Simulation summary

compound	space group	case	theory	remark	result
Cl₈Co₃Na₂	R-3m, #166	-	hybrid DFT (HSE06)	-	sizes of the largest moments within atomic spheres (Co) 2.70 μB; sizes of the largest moments within atomic spheres (Cl) 0.10 μB
AgAlTe₄Zn₂	I-42m, #121	-	DFT (PBEsol)	-	calculated smallest direct gap 1.071 eV
As₂NiTm₂	P6₃/mmc, #194	electrons as charge carriers	hybrid DFT (HSE06)	-	Seebeck coefficient at 300 K (doping 1e+18 per cm³) -12 μV/K; Seebeck coefficient at 300 K (doping 1e+19 per cm³) -12 μV/K; Seebeck coefficient at 300 K (doping 1e+20 per cm³) -14 μV/K; Seebeck coefficient at 300 K (doping 1e+21 per cm³) -20 μV/K
pyrochlore mercury pyroantimonate	-	-	DFT (r2SCAN)	-	field gradient Vzz (Sb) -2.80 ×10²¹ V/m²; field gradient's asymmetry (Sb) 0.00; quadrupole coupling size (Sb) 36.8 MHz; highest NQR line (Sb) 11.0 MHz
Zn3BeO4	Pmn21	holes	r2SCAN+SOC	-	Seebeck coefficient at 300 K (doping 1e+18 per cm³) 586 μV/K; Seebeck coefficient at 300 K (doping 1e+19 per cm³) 390 μV/K; Seebeck coefficient at 300 K (doping 1e+20 per cm³) 213 μV/K; Seebeck coefficient at 300 K (doping 1e+21 per cm³) 101 μV/K
BaMg₂O₃	Cmc2₁, #36	spin polarization neglected	DFT (r2SCAN)	-	density 4.31 g/cm³; cohesive energy 5.14 eV/atom
SSc₆Se₂	P-31m, #162	-	r2SCAN+rVV10	-	elongation of the equilibrium shape 1.3; flatness of the equilibrium shape 1; share of the equilibrium shape on its main form of face 92 %; mean surface energy of the equilibrium shape 0.885 J/m²; formation energy of a 5 nm particle -1.080 eV per atom; sphericity of the equilibrium shape 0.83
S₄Tl₄Zr	P-1, #2	-	hybrid DFT (HSE06)	-	calculated least direct gap 2.13 eV; calculated band gap with spin-orbit coupling 1.97 eV; calculated least direct gap with spin-orbit coupling 2.01 eV
C₂₁H₁₆Cl₂O	C2/c, #15	-	r2SCAN+rVV10	-	quadrupole coupling size (Cl) 68.0 MHz; highest NQR line (Cl) 34.1 MHz
Br₅ClCs₂Li₄	I-42m, #121	-	HISS+SOC	-	volume 28.9 Å³ per atom
Ge₃In₆Pt₅Y₇	P-6, #174	-	DFT (r2SCAN)	-	plasma frequency 2.46 eV; rms Fermi velocity 4.52 ×10⁵ m/s; resistivity times mean free path 38.9 ×10⁻¹⁶ Ω m²; lowest plasma frequency 1.06 eV; highest plasma frequency 3.98 eV; resistivity times mean free path along best axis 14.8 ×10⁻¹⁶ Ω m²
Ti–Ta–Cu metallic glass (55 at.% Ti, 30 at.% Ta and 15 at.% Cu)	-	-	DFT (r2SCAN)	a learned potential made the glass; some cells are partly ordered	density 8.92 g/cm³